- monoclinic LiVO3 (C2/c): an optimally tuned hybrid (PBE-based) calculated band gap indirectness (E_dir − E_g) from the optimally tuned hybrid 0.10 eV, tuned short-range exact-exchange admixture 23.0 %, spread Ω of the Wannier function used in the optimal tuning 0.98 Å²
- Sc5HfIn2 (Pbam): DFT-r2SCAN Sc 3d partial density of states at the Fermi level per eV per Sc atom 0.75, Hf 5d partial density of states at the Fermi level per eV per Hf atom 0.73, In 5s partial density of states at the Fermi level per eV per In atom 0.010, In 5p partial density of states at the Fermi level per eV per In atom 0.27
- CaMg2Ga6 (Immm): DFT-r2SCAN average net Bader charge per Ca atom 1.41 e, average net Bader charge per Mg atom 1.58 e, average net Bader charge per Ga atom -0.76 e
- HgIn(10-14)/ZnIn2Se4(100): r2SCAN+rVV10 (remark: this method failed a lab check: work of separation) ideal work of separation (W_sep) 0.76 J m⁻²
- Li8TaNb7O24 (R3), Nb and Ta on each other's sites, charge: 0: DFT-r2SCAN E_f (close antisite pair) 0.00 eV
- amorphous Ta-Ba-O (cation ratio Ta:Ba = 64:36): DFT-r2SCAN (remark: a learned potential made the glass) static relative permittivity 14.6
- K2Se3(110) on top of BaF2(111): r2SCAN+rVV10 with HSE06 band edges valence band offset E_v(film) − E_v(substrate) 4.14 eV, conduction band offset E_c(film) − E_c(substrate) -3.21 eV
- Nb3AsP2 (100) (Fdd2), 3.6 Å thick layer: DFT-HSE06 (remark: doubtful) calculated E_g 0.61 eV
- LaNi2P2 (P4/nmm): DFT-r2SCAN La 5d electron count per atom (filled states) 2.4, La 4f electron count per atom (filled states) 0.2, centre of gravity of the occupied La 4f states with respect to the Fermi energy -2.23 eV, Ni 3d electron count per atom (filled states) 8.8, centre of gravity of the occupied Ni 3d states with respect to the Fermi energy -2.31 eV, P 3p electron count per atom (filled states) 3.7
- AuIn2Cu2Sb (R-3m): DFT-r2SCAN enthalpy of formation -0.06 eV per atom
- vanadium(IV) carbonate (P-1): r2SCAN+U+rVV10 hole DOS effective mass 6.9 m0, N_V (300 K) 4.5e+20 cm^-3, E(VB) − E(VB−1) in the spin channel of the valence-band maximum 0.75 eV
- Zr2Ni9Sn (P4/mmm): DFT-r2SCAN bulk elastic modulus 187 GPa